Calculations on Sc2PtZn3 (space group Fmmm, No. 69) with r²SCAN yield an interband ε2 (0.5 eV) of 69, an interband ε2 (0.75 eV) of 54, an interband ε2 (1 eV) of 36, an interband ε2 (1.25 eV) of 25, an interband ε2 (1.5 eV) of 19 and an interband ε2 (2 eV) of 14. Calculations on Fe2Si3 (space group P-3m1, No. 164) with r²SCAN yield a mean Bader charge (Fe) of -0.63 e and a mean Bader charge (Si) of 0.42 e. Calculations on RbEuSb (space group P4/nmm, No. 129) with r2SCAN+rVV10 shifted to the HSE06 gap yield a refractive index at 589 nm (across c) of 1.97 and a refractive index at 589 nm (along c) of 2.37. With r²SCAN, we obtain for Mg2ZnSeS2 (space group Cmc21, No. 36) a mean electron effective mass of 0.24 electron masses. Calculations on Sr2Rh3 (space group Cmce, No. 64) with r²SCAN yield a mean interband ε2 from 800 to 2500 nm of 38. Calculations on a (120)-oriented Ca2PdO4 surface (space group Pbam, No. 55) (half a layer of Pd termination above O) with r²SCAN yield a tensile surface stress averaged over directions of 0.4 N/m. With r²SCAN, we obtain for KLiHfF6 (space group P-31c, No. 163) an energy above hull of 31 meV/atom, a cohesive energy of 5.24 eV/atom, a density of 3.95 g/cm³ and a formation energy with spin-orbit coupling of -3.680 eV/atom. With HSE, we obtain for an O vacancy defect in non-crystalline SnO (atomic ratio Sn:O = 33.3:66.7) (remark: this method missed its lab check; a learned potential made the glass) a standard deviation over sites of the vertical level above valence band (charge 0 to +1) of 0.36 eV. With r2SCAN+rVV10 with HSE06 band edges, we obtain for P incorporated on the S sublattice in ZrS2 (space group R-3m, No. 166) (site 6c at 0 0 0.38) an emission width at 300 K (electron capture at charge 0) of 0.36 eV. With PET-OMat-S (machine-learned potential), we obtain for Ca3Cu2O4Cl2 (space group I4/mmm) (-2% biaxial strain in the (100) plane) an energy relative to the unstrained cell of 4.338 meV/atom and a mean in-plane stress, positive in tension of -2.451 GPa. Calculations on a neutral La vacancy defect (13-fold site) in MgLa2Y (space group C2/m, No. 12) (32-atom cell) with HSE yield a density of states within about 0.4 eV of the Fermi level of 1.045 states/eV per atom. With r2SCAN with HSE06 band edges, we obtain for a Cu vacancy defect in SrCuTeF (space group P4/nmm, No. 129) (in the growth that favours it most) a formation energy with Fermi level at valence band top (charge 0) of 0.47 eV and a formation energy with Fermi level at valence band top (charge -1) of 0.56 eV. Calculations on RbNaMg2Bi2 (space group P4mm, No. 99) with HSE yield a computed band gap of 0.68 eV. With r2SCAN with HSE06 band edges, we obtain for a Sn antisite on the S site in SrSnS3 (space group Pnma, No. 62) (site 4c at 0.47 0.25 0.1) (remark: further charges may be stable) a zero phonon line (electron capture at charge +4) of 0.88 eV, a relaxation energy (electron capture at charge +4) of 0.50 eV, a mean phonon energy (electron capture at charge +4) of 18 meV, a lower bound on the Huang Rhys factor (electron capture at charge +4) of 26.8 and a classical barrier to nonradiative capture (electron capture at charge +4) of 0.07 eV. With r2SCAN+rVV10, we obtain for K2TeSe (space group Pnma, No. 62) a volume of 33.8 Å³ per atom. Calculations on Mg2Cr2O7 (space group C2/m, No. 12) (spins up-up-down) with DFT-LDA yield a net magnetic moment of 0.06 μB per atom.